DFT results

When phi-AgIn2 (I4/mcm) is calculated with r²SCAN, the unit cell volume is 268.9 Å³ and the number of formula units Z is 4.

When InBAlN3 (P3m1) is calculated with GGA-PBEsol, the unit cell volume (Z = 2) is 126.0 Å³.

When HP-ErAgSn is calculated with GGA-PBEsol, the unit cell volume (9 atoms) is 206.3 Å³.

We ran rVV10 on VPtS3Te (P3m1) and found that its unit cell volume is 128.6 Å³ and its number of formula units Z is 1.

When Li2RuO4 (P4122) is calculated with r²SCAN, the unit cell volume (Z = 4) is 290.1 Å³ and the volume per atom is 10.36 Å³.

When ScGaBi2O6 (R3) is calculated with GGA-PBE, the unit cell volume (hexagonal axes) is 401.0 Å³ and the number of atoms in the cell is 30.

When NaYIr4 (F-43m) is calculated with r²SCAN, the unit cell volume (Z = 4) is 415.7 Å³.

We ran HSE on Li3(BF4)F2 (C2) and found that its unit cell volume (Z = 2) is 239.8 Å³.

When Sr2SiS4 (P2_1/m) is calculated with optB88-vdW, the unit cell volume (14 atoms) is 344.4 Å³.

When ZnSnF6 (R-3) is calculated with r²SCAN, the unit cell volume (hexagonal axes) is 268.5 Å³ and the number of formula units Z is 3.

When CoNiSi2 (P2_1) is calculated with GGA-PBEsol, the unit cell volume is 86.29 Å³ and the number of formula units Z is 2.

When Cs2CaF4 (I4/mmm) is calculated with vdW-DF3-opt2, the unit cell volume is 296.5 Å³ and the number of formula units Z is 2.